Crystal, Symmetry, Theory, S_vib(50 K) [J/(mol K)], S_vib(100 K) [J/(mol K)], S_vib(200 K) [J/(mol K)], S_vib(298 K) [J/(mol K)], S_vib(600 K) [J/(mol K)], S_vib(1000 K) [J/(mol K)]
GdScSi, I4/mmm, r²SCAN, 9.9, 33.0, 72.3, 99.3, 150.0, 187.8
Cu3NiF6, P-1, r2SCAN+U, 39, 101, 210, 292, 453, 578
Sr2Sn3O8, P6_3mc, r²SCAN, 22, 74, 182, 274, 473, 632
MgCd7O8, P3m1, r²SCAN, 66, 158, 315, 440, 693, 890
L21 ScAu2In, -, r²SCAN, 42.8, 90.4, 151.6, 190.0, 258.8, 309.6
nickel metaphosphate (NiP2O6), C2/c, r2SCAN+U, 7.2, 30.6, 86.4, 135.9, 252.9, 355.5
aurivilliusite (Hg2OI), -, r2SCAN+rVV10, 49.2, 93.6, 148.4, 184.0, 250.8, 300.8
BaY2MnS5, I4/mcm, r²SCAN, 34.2, 107.1, 224.1, 304.2, 455.4, 568.8